DFT results

Task: estimate the DFT (r2SCAN) result for YBeF5 in C2/c.
Answer: effective mass of holes at 12° to the bc-plane normal 8.3 m₀, hole effective mass along [010] 14 m₀ and m_h* (12° from c) 17 m₀

Task: estimate the HSE06 with spin–orbit coupling result for positive charge carriers (holes) in LiBF4 in P3121, no. 152 (remark: The holes are so heavy that they may hop rather than move in bands, which the calculation assumes).
Answer: thermoelectric power at 900 K and a carrier density of 1e+18 cm⁻³ 970 μV/K, thermoelectric power at 900 K and a carrier density of 1e+19 cm⁻³ 771 μV/K, thermoelectric power at 900 K and a carrier density of 1e+20 cm⁻³ 573 μV/K and thermoelectric power at 900 K and a carrier density of 1e+21 cm⁻³ 374 μV/K

Q: What does DFT (r2SCAN) give for CaAlSiN3 in P21, no. 4?
A: The bulk elastic modulus is 182 GPa.

Q: What does r2SCAN with spin–orbit coupling give for free carriers (electrons) in AgHfF5 in Immm, no. 71?
A: The thermoelectric power at room temperature and a carrier density of 1e+18 cm⁻³ is -437 μV/K, the thermoelectric power at room temperature and a carrier density of 1e+19 cm⁻³ is -244 μV/K and the thermoelectric power at room temperature and a carrier density of 1e+20 cm⁻³ is -86 μV/K.

Q: What does DFT (r2SCAN) give for TaCoRh2 in P4/mmm?
A: The net magnetic moment μ is 0.4 μB per atom.

Q: What does DFT (r2SCAN) give for Al on Si's site next to B on Si's site in beta-Si3N4 in P63/m?
A: The E_b (Al_Si^{-1} + B_Si^{0} → (Al_Si–B_Si)^{-1}, isolated defects minus complex) is 0.32 eV and the E_b (Al_Si^{-1} + B_Si^{-1} → (Al_Si–B_Si)^{-2}, isolated defects minus complex) is -0.56 eV.

Task: estimate the DFT (r2SCAN) result for LaUZn2Sb2O2 in P4mm, no. 99.
Answer: unsigned quadrupole coupling constant (QCC) of Zn 3.42 MHz, highest nuclear quadrupole resonance frequency of zinc 0.955 MHz, zz component of the O electric-field-gradient tensor in its principal axis system 0.96 ×10²¹ V/m², electric field gradient asymmetry η at the oxygen nucleus 0.95, unsigned quadrupole coupling constant (QCC) of O 0.594 MHz and highest nuclear quadrupole resonance frequency of oxygen 0.158 MHz

Task: estimate the DFT-PBEsol result for Sc4RuAg3 in P4/mmm, no. 123.
Answer: minimum optical phonon frequency ω_min at the Γ point (imaginary modes negative) 62.41 cm-1

Q: What does DFT (r2SCAN) give for the (001) facet of MnAu5 in Pmmn, no. 59?
A: The E_surf is 1.1 J m⁻².

Task: estimate the DFT (r2SCAN) result for NaBi2TaO6 in R3, no. 146 ((10-10) biaxial strain, ε = +3%).
Answer: minimum optical phonon frequency ω_min at the Γ point (imaginary modes negative) 70.58 cm-1, mean electronic dielectric constant ε_∞ 4.842 and static refractive index n(0) averaged over directions 2.200

Task: estimate the DFT (r2SCAN) result for LaPd3Si2 in C2/m, no. 12 (remark: metallic, and in good metals electrons carry most of the heat).
Answer: K/G 2.57, longitudinal wave velocity 5.01 km s⁻¹, v_t 2.53 km s⁻¹, Debye-averaged speed of sound 2.84 km s⁻¹, Θ_D 325 K and minimum lattice thermal conductivity κ_min 0.83 W/m-K

Q: What does r2SCAN+rVV10 with HSE06 band edges give for Cu2CdSnS4(001) on a MgIn2S4(100) substrate?
A: The valence band offset of Cu2CdSnS4 with respect to MgIn2S4 is 1.94 eV and the conduction band offset of Cu2CdSnS4 with respect to MgIn2S4 is 0.280 eV.

Q: What does r2SCAN+rVV10 give for GaTaBr6 in C2/m, no. 12?
A: The unsigned quadrupole coupling constant (QCC) of Ta is 340 MHz and the highest nuclear quadrupole resonance frequency of tantalum is 72.2 MHz.

Q: What does hybrid DFT (HSE06) give for CsRbKCu3AsP in R3m (2 + 2 superlattice)?
A: The ρ is 4.099 g/cm³, the average nearest-neighbor distance ⟨d_NN⟩ is 2.760 Å, the unit-cell parameter a is 6.169 Å, the lattice constant c is 40.85 Å, the average distance from Rb to its 14 nearest neighbors is 3.641 Å and the average distance from Cs to its 14 nearest neighbors is 3.686 Å.

Task: estimate the r2SCAN+rVV10 result for K2TlAuCl6 in P-1, no. 2.
Answer: volume per atom 28 Å³ per atom

Q: What does hybrid DFT (HSE06) give for O on C's site next to S on C's site in C in Fd-3m?
A: The total magnetisation (charge state +2) is 0 Bohr magnetons and the total magnetisation (charge state +1) is 1 Bohr magnetons.